Computed values

[r2SCAN] BiAl(PO4)2 (C2/m): enthalpy of formation = -2.5 eV per atom
[r2SCAN with HSE06 band edges] chalcopyrite GaInP2 (#122), P_{i} defect: (+/0) level relative to the valence band maximum = 0.99 eV, (+/0) level's depth below the conduction band minimum = 0.97 eV, (0/−) level relative to the valence band maximum = 1.28 eV, (0/−) level's depth below the conduction band minimum = 0.68 eV
[r2SCAN+rVV10] film of ZrRu(100) on TiC(100): work per unit area to separate the interface into two free surfaces = 3.25 J m-2, smallest cross-interface atomic separation = 2.07 Å, contact potential across the interface = -0.512 eV
[Stillinger-Weber (force field)] Zn6S5Te (C2), (100) surface, 11.6 Å film: surface formation energy = 1.1 J m-2
[r2SCAN] InNiS3Zr (#2): density ρ = 4.80 g/cc
[HSE06] Fe3Pt2Rh (#156): net magnetization = 1.9 Bohr magnetons per atom
[r2SCAN] NiPd5Au4 (P4/mmm): computed E_gap with SO coupling = 0.00 eV
[r2SCAN] FeGe2LaMn (#119): unsigned quadrupole coupling constant (QCC) of Ge = 49.8 MHz, highest nuclear quadrupole resonance frequency of germanium = 8.26 MHz
[r2SCAN] AlMgS4Y (#74): enthalpy of formation = -1.7 eV per atom
[r2SCAN] TiTaRh (Cmcm): Im ε_inter at ħω = 3 eV = 20, Im ε_inter at ħω = 5 eV = 11
[r2SCAN with spin–orbit coupling] 6H-SZn, holes: maximum PF/τ at 600 K = 25 ×10¹⁰ W/(m K² s), maximum PF/τ at 900 K = 46 ×10¹⁰ W/(m K² s)
[r2SCAN] LuBiO4 (P2/c): ε∞ = 6.19, ionic dielectric constant = 41.5, refraction index = 2.49, refractive index anisotropy (Δn) = 0.183, optical reflectivity at photon energies below Eg = 0.182, electronic polarizability = 11.5 Å³ per formula unit
[r2SCAN+SOC] AlLaSi2 (#164), (11-20) face, 6.2 Å thick: computed band gap = 0.0 eV
[HSE06] AlAs2B (#115), under biaxial strain of +1.5% in the (001) plane, other dimensions fixed: lowest optical-branch frequency at the BZ center (negative for an imaginary mode) = 86.02 cm^-1
[LDA] CaN3Ti2 (#71), (010) face, 6.2 Å thick: work function φ = 2.9 eV
[r2SCAN] AuCa2In7 (#115): plasma frequency = 4.34 eV, root-mean-square Fermi velocity = 9.40 ×10⁵ m/s, interconnect figure of merit ρλ = 25.5 ×10⁻¹⁶ Ω m², ωp,min = 2.26 eV, maximum plasma energy ħω_p = 5.07 eV, electrical resistivity times electron mean free path (ρ·λ) for transport along the best axis = 18.9 ×10⁻¹⁶ Ω m²
[r2SCAN+rVV10] BiScIn2S6 (P21/m): C11 = 56.2 GPa, C12 = 17.0 GPa, C13 = 19.9 GPa, C22 = 96.4 GPa, C23 = 26.2 GPa, C33 = 64.6 GPa
[HSE06] AlCo3W2 (#65), -3.6% (001) biaxial strain: V/N = 12 A^3/atom
[r2SCAN] Ag2Au3Ga2 (#12), (31-1) face, AuGa termination above Ag: work function φ = 4.6 eV
[PBEsol] Ga2MgSe2Te2 (#5), -1% (100) biaxial strain: total (electronic + ionic) dielectric constant = 11
[r2SCAN] HfPd2Ti3 (#99): spectral extent of optical hyperbolicity = 0.00 eV, average interband contribution to Im(ε) in the 800–2500 nm range = 37
[r2SCAN] O6PdSr3Zn (#167): rms atomic displacement of strontium per Cartesian direction at 0 K = 0.038 Å, rms atomic displacement of zinc per Cartesian direction at 0 K = 0.044 Å, rms atomic displacement of palladium per Cartesian direction at 0 K = 0.029 Å, rms atomic displacement of oxygen per Cartesian direction at 0 K = 0.059 Å
[r2SCAN] FeO8Pt3 (#186): Pugh ratio (K/G) = 2.01, compressional wave velocity = 4.81 km s⁻¹, transverse sound velocity = 2.63 km s⁻¹, Debye velocity = 2.93 km s⁻¹, Debye characteristic temperature = 385 K, amorphous limit of the lattice thermal conductivity = 1.1 W/(m K)
[r2SCAN] Fe4Ge (#87), V_{Ge}^0 defect, Ge-rich chemical potentials (remark: ends as Fe on Ge's site beside a vacancy of Fe): unrelaxed E_form = 2.61 eV, total moment difference (final − initial) = 1.3 Bohr magnetons